First-principles data

PbZnBP2O9 (P-1) / r²SCAN / elastic stiffness constant C11 96.5 GPa / elastic stiffness constant C12 33.4 GPa / elastic stiffness constant C13 52.2 GPa / elastic stiffness constant C22 79.0 GPa / elastic stiffness constant C23 59.5 GPa / elastic stiffness constant C33 132 GPa
P-31m Ta2N(0001) on P63/mmc MgMoN2(0001) / r²SCAN+rVV10 / minimum interfacial distance 2.18 angstrom
TlCrAsO6 (C2) / r²SCAN / Weiss temperature 75 K
LiBa2ReN4 (P2_1/m), holes / HSE06 with spin–orbit coupling / maximum power factor divided by relaxation time at 300 K 11 ×10¹⁰ W/(m K² s) / maximum power factor divided by relaxation time at 600 K 16 ×10¹⁰ W/(m K² s) / maximum power factor divided by relaxation time at 900 K 17 ×10¹⁰ W/(m K² s)
Sn(SO3)2 (P21/c), Cr on Sn's site / r²SCAN with HSE06 band edges (remark: further charges may be stable) / E_ZPL (electron capture, initial charge 0) 2.93 eV / structural relaxation energy after a defect of charge 0 captures an electron 0.71 eV / average phonon energy ⟨ħω⟩ for electron trapping at a defect of charge 0 96 meV / Huang–Rhys factor S (lower bound, electron capture, q = 0) 7.4 / luminescence peak if a centre of charge 0 captures an electron radiatively 2.21 eV
GaRhCl6 (C2) / r²SCAN+rVV10 / in-plane electron mass 5.5 mₑ / electron density-of-states effective mass 9.5 mₑ / NC (300 K) 7.4e+20 cm^-3 / energy separation between the two lowest conduction bands 0.06 eV / effective mass of holes 3.0 mₑ / in-plane hole mass 3.0 mₑ
LaHPo (P-6m2), polonium self-interstitial (Po_i) / r²SCAN with HSE06 band edges (remark: further charges may be stable) / (0/-) thermodynamic transition level above the valence band edge 1.69 eV / (0/-) thermodynamic transition level below the conduction band edge 0.55 eV
Ti3Fe4Si4 (Immm) / r²SCAN / elastic stiffness constant C44 92.9 GPa / elastic stiffness constant C55 108 GPa / elastic stiffness constant C66 112 GPa
CaAl2O4 (P21/c) / r²SCAN (remark: without LO-TO splitting) / highest optical phonon frequency at Γ 893 cm⁻¹
FeRh4CuAl2 (P4/mmm) / r²SCAN / plasma energy 4.58 eV / Fermi-surface rms average of vF 5.19 ×10⁵ m/s / ρ0λ product 14.7 ×10⁻¹⁶ Ω m² / lowest plasma frequency ωp 4.48 eV / ħω_p (max) 4.63 eV / ρλ product along the best axis 14.6 ×10⁻¹⁶ Ω m²
scheelite calcium tungstate, uniaxial strain ε = +1.5% along [001] / HSE / lattice parameter along the a axis 5.246 angstrom / lattice parameter c 11.57 angstrom / mass per unit volume 6.005 g/cc / mean nearest-neighbour distance 1.897 angstrom / shortest O nearest-neighbour distance 1.780 angstrom / first-shell O bond distance (max.) 1.780 angstrom; vs experiment: unstrained CaWO4 (I41/a): density = 6.06 g/cm³ (phosphor); unstrained CaWO4 (scheelite, I41/a): a = 5.25, c = 11.39 Å
B2NAs (R3m), in the B2NP lattice / GGA-PBEsol / lowest Γ-point phonon frequency excluding acoustic modes (imaginary reported as negative) 111.4 cm⁻¹
NaOsH2Cl8 (C2/m) / r²SCAN+rVV10 / Bader partial charge averaged over Na sites 0.89 e / Bader partial charge averaged over Os sites 1.73 e / Bader partial charge averaged over H sites 0.36 e / Bader partial charge averaged over Cl sites -0.42 e
CaGa2Cl8 (C2/m) / r²SCAN+rVV10 / volume per atom 27.7 Å³ per atom
Sc2Se3 (C2/m), interstitial Sc / r²SCAN with HSE06 band edges (remark: further charges may be stable) / (3+/2+) thermodynamic transition level above the valence band edge 1.29 eV / (3+/2+) thermodynamic transition level below the conduction band edge 0.11 eV / (2+/+) thermodynamic transition level above the valence band edge 1.35 eV / (2+/+) thermodynamic transition level below the conduction band edge 0.05 eV / (+/0) thermodynamic transition level above the valence band edge 1.39 eV / (+/0) thermodynamic transition level below the conduction band edge 0.01 eV
Ti10Ge6C (P-31m) / r²SCAN / real part of the dielectric constant at a wavelength of 633 nm 4.3 / dielectric loss factor ε″ at 633 nm wavelength 18